First-principles data

r2SCAN+rVV10 gives InKFr₂As₂ (space group Ibam) a mean Bader basin volume V_Bader of Fr of 46.4 Å^3, a mean Bader basin volume V_Bader of K of 21.1 Å^3, a mean Bader basin volume V_Bader of In of 22.5 Å^3 and a mean Bader basin volume V_Bader of As of 42.1 Å^3.
DFT-r2SCAN predicts that GaAu₅Mg (space group P4/mmm) has a mean Bader basin volume V_Bader of Mg of 5.7 Å^3, a mean Bader basin volume V_Bader of Au of 21.7 Å^3 and a mean Bader basin volume V_Bader of Ga of 11.3 Å^3.